Simulation summary

Fm-3m NaCl(110)/Cmcm Sr3Sn2O7(100), fit 2 | r2SCAN+rVV10 with HSE06 band edges | valence offset (film less substrate) -1.10 eV | conduction offset (film less substrate) 1.45 eV
Pnma SrZrO3(001)/Fddd Ag2SO4(011) | r2SCAN+rVV10 with HSE06 band edges | valence offset (film less substrate) 0.222 eV | conduction offset (film less substrate) 2.36 eV
Pnma YCuS2(100) on Fm-3m PbS(100) | r2SCAN+rVV10 with HSE06 band edges | valence offset (film less substrate) -1.05 eV | conduction offset (film less substrate) 1.16 eV
I-42d AgInS2(110)/I-42d CdGeAs2(110) | r2SCAN+rVV10 (remark: not checked against measurements) | valence offset (film less substrate) -0.62 eV | conduction offset (film less substrate) 0.05 eV
P21/c La2SiO5(10-1)/Fm-3m CaO(100), fit 2 | r2SCAN+rVV10 with HSE06 band edges | valence offset (film less substrate) -0.881 eV | conduction offset (film less substrate) 0.0485 eV
Pnma GdScO3(001)/F-43m ZnSe(110) | r2SCAN+rVV10 with HSE06 band edges (remark: 4f levels left out) | valence offset (film less substrate) -1.34 eV | conduction offset (film less substrate) 2.60 eV
Cmce BaB2Se6(001)/Fm-3m Mg2Ge(110) | r2SCAN+rVV10 with HSE06 band edges | valence offset (film less substrate) -0.881 eV | conduction offset (film less substrate) 1.29 eV
R-3m B6P(01-12)/Pmc21 InGaN2(100) [wurtzite (11-20)] | r2SCAN+rVV10 with HSE06 band edges | valence offset (film less substrate) 0.35 eV | conduction offset (film less substrate) 1.96 eV
Pa-3 MgSe2(100)/Fm-3m CaS(100) | r2SCAN+rVV10 with HSE06 band edges | valence offset (film less substrate) -0.0462 eV | conduction offset (film less substrate) -0.776 eV
F-43m GaN(110)/Imma Zn2SnO4(100) [spinel (110)] | r2SCAN+rVV10 with HSE06 band edges | valence offset (film less substrate) 0.37 eV | conduction offset (film less substrate) 0.56 eV
F-43m AlSb(110)/F-43m TaRuSb(110) | r2SCAN+rVV10 with HSE06 band edges | valence offset (film less substrate) -0.500 eV | conduction offset (film less substrate) -0.193 eV
R3m InSe(0001)/P63mc InN(0001)A | r2SCAN+rVV10 with HSE06 band edges | valence offset (film less substrate) 1.00 eV | conduction offset (film less substrate) 1.44 eV
F-43m AlAs(110)/F-43m BAs(110) | r2SCAN+rVV10 with HSE06 band edges | valence offset (film less substrate) -0.91 eV | conduction offset (film less substrate) -0.68 eV
R-3m RbTbSe2(10-11)/P21/m TiS3(001) | r2SCAN+rVV10 with HSE06 band edges (remark: 4f levels left out) | valence offset (film less substrate) 0.44 eV | conduction offset (film less substrate) 1.89 eV
R-3m SnSb2Te4(0001)/C2/c BiVO4(010) | r2SCAN+rVV10 with HSE06 band edges | valence offset (film less substrate) 2.65 eV
P4/nmm BiOF(001)/Fd-3m Si(110), fit 4 | r2SCAN+rVV10 with HSE06 band edges | valence offset (film less substrate) -3.05 eV | conduction offset (film less substrate) 0.0350 eV